DFT results

hybrid DFT (HSE06) gives Ca3In6Bi2Sb (C2/m, No. 12) a formation energy of -0.42 eV/atom. r2SCAN+rVV10 gives non-crystalline Al0.5Si0.5O1.75 (remark: a learned potential made the glass) a density of 2.562 g/cm³, a Young's modulus of 86.507 GPa, a mean coordination of the cations of 4.171, a mean bond length of 1.713 Å and a formation energy of -3.038 eV/atom. DFT (r2SCAN) gives TiZnSn (Cmmm, No. 65) a volume of 17.6 Å³/atom. r2SCAN+rVV10 gives CuMnP2S6 (C2, No. 5) a layer thickness between outermost nuclei of 3.39 Å, a layer spacing in the crystal of 6.45 Å and a shortest contact between layers of 3.67 Å. DFT (r2SCAN) gives Fe3Ni3Pt2 (Pmmm, No. 47) a mean Bader charge (Fe) of 0.62 e, a mean Bader charge (Ni) of 0.05 e and a mean Bader charge (Pt) of -1.00 e. DFT (r2SCAN) gives Ge(PO4)F (Pnma, No. 62) a highest phonon frequency of 1224 cm-1, a highest longitudinal phonon frequency at gamma of 1224 cm-1, a mean phonon frequency of 498 cm-1, a Debye temperature of the mean phonon frequency of 956 K, a widest phonon gap of 323 cm-1 and a zero point energy of 92.7 meV/atom. DFT (r2SCAN) predicts that CeTh2O6 (P-3m1, No. 164) has a mean electron effective mass of 11.00 m_e. hybrid DFT (HSE06) gives a Zn-on-S antisite defect (Zn_S) in zinc-blende ZnS an emission width at 300 K (hole capture at charge +1) of 0.44 eV. DFT (r2SCAN) predicts that Fe7SnN2 (P4/mmm, No. 123) has a mean interband ε2 from 800 to 2500 nm of 44. DFT-PBEsol predicts that Ga2Se2Te (I41md, No. 109) ((100) biaxial strain, ε = -1%) has a hole mass (harmonic mean over directions) of 0.362 m_e, an energy relative to the unstrained cell of 1.138 meV/atom and a mean in-plane stress, positive in tension of -0.532 GPa. WC gives Nb3Sb2 (R-3m, No. 166) (pressurized to 4 GPa) a density of states within about 0.2 eV of the Fermi level of 0.700 states/eV per atom. r2SCAN+U gives BaCaTiF7 (P21/c) a magnetisation of 0.080 T. DFT (r2SCAN) predicts that La3PtIn (C2/m, No. 12) (remark: metallic, and in good metals electrons carry most of the heat) has a bulk over shear modulus of 2.83, a longitudinal sound speed of 2.72 km/s, a transverse sound speed of 1.33 km/s, a mean sound speed of 1.50 km/s, a Debye temperature of 140 K and a minimum lattice thermal conductivity of 0.29 W/(m K). MACE-MPA-0 (machine-learned potential) gives RePd8 (I4/mmm, No. 139) a shear modulus (Hill average) of 72.66 GPa, a Young's modulus (Hill average) of 192.7 GPa, an elastic constant C11 of 309.8 GPa, an elastic constant C12 of 90.27 GPa, an elastic constant C13 of 154.9 GPa and an elastic constant C33 of 242.4 GPa. DFT (r2SCAN) gives CuGa5Se8 (P-42m) a net magnetic moment of 0.00 μB/atom. r2SCAN shifted to the HSE06 gap gives Mg2(BO3)F (Pnma) a refractive index at 589 nm (along a) of 1.59, a refractive index at 589 nm (along b) of 1.55 and a refractive index at 589 nm (along c) of 1.59. DFT (r2SCAN) predicts that Ti6CoAs2 (P-62m, No. 189) has a shear modulus of 86.1 GPa, a Young's modulus of 216 GPa, a Poisson ratio of 0.25, a density of 5.91 g/cm³, a hydrostatic bulk modulus of 145 GPa and a universal anisotropy index of 0.16. DFT (r2SCAN) gives Ru4ZnSi3 (P-4m2, No. 115) a bulk modulus of 259 GPa. r2SCAN+U gives CsMgCrF6 (Imma, No. 74) (remark: the magnetic order is undecided) a largest atomic moment of 2.40 μB, a magnetisation of 0.26 T and a lead of parallel spins over the best other order of 0.0 meV per magnetic atom. EAM (force field) predicts that CoPtCu (P4mm, No. 99) has a bulk modulus of 178 GPa. r2SCAN+SOC predicts that double perovskite Ba2LuBiO6 has a r2SCAN gap with the coupling of 2.19 eV. r2SCAN with HSE06 band edges predicts that Br incorporated on the Se sublattice (Br_Se) in BiRuSe (P21/c, No. 14) (optimal growth conditions for forming the defect) (remark: further charges may be stable) has a formation energy with Fermi level in mid gap of 1.34 eV. DFT-PBEsol predicts that ordered Al0.25Ga0.75O (C2, No. 5) (remark: without LO-TO splitting) has a highest zone-center phonon frequency of 669 cm-1. DFT (r2SCAN) predicts that Y2Zr3Ga4 (P21/c, No. 14) has an electrons per atom (filled shells, Y 4d) of 2.0, a band centre from the Fermi level (filled shells, Y 4d) of -1.59 eV, an electrons per atom (filled shells, Zr 4d) of 2.9, a band centre from the Fermi level (filled shells, Zr 4d) of -1.45 eV, an electrons per atom (filled shells, Ga 4s) of 1.1 and a band centre from the Fermi level (filled shells, Ga 4s) of -6.29 eV. r2SCAN+rVV10 gives KPuTe4 (P4/nbm, No. 125) a mean electron effective mass of 5.60 m_e. DFT (r2SCAN) gives EuBi2O4Br (P4/mmm, No. 123) a formation energy of -1.96 eV/atom. DFT-PBEsol predicts that CuAlTe2 (I-42d) has a lowest optical phonon at the zone centre (negative if imaginary) of 57.20 cm⁻¹, a mean lattice thermal conductivity at 300 K of 12.36 W/(m K), a lattice thermal conductivity across the c axis at 300 K of 12.40 W/(m K), a lattice thermal conductivity along the c axis at 300 K of 12.28 W/(m K) and a mean lattice thermal conductivity at 300 K with a single isotope of each element of 12.67 W/(m K). As measured, CuAlTe2 (I-42d) has a thermal conductivity of 0.032 W/(cm K), or 3.2 W/(m K) (chalcopyrite). DFT (r2SCAN) gives CoCuSb (P4/nmm, No. 129) a mean Bader basin volume (Co) of 11.7 Å³, a mean Bader basin volume (Cu) of 13.1 Å³ and a mean Bader basin volume (Sb) of 22.0 Å³. SCAN gives perovskite yttrium scandate (+1.5% uniaxial deformation along [100]) a computed band gap of 4.99 eV. In experiments on YScO3 (phase not stated), the band gap is 5.8 eV (film, co-sputtered on Ge). hybrid DFT (HSE06) predicts that interstitial H in Sr(OH)2 (Pnma) has a transition level above valence band (+1/-1) of 4.11 eV and a transition level below conduction band (+1/-1) of 1.81 eV. DFT (r2SCAN) gives the (001) surface of Fe2Al (I41/amd) (22.3 Å film) a work function of 4.59 eV. DFT (r2SCAN) gives the Sn 3d level in Ag2MgSnS4 (I-4, No. 82) (reference: white tin, in space group 141) a binding energy from the valence band top of 485.89 eV, a binding energy shift of 0.99 eV, an initial state part of the shift of 0.00 eV and a screening part of the shift of 0.99 eV.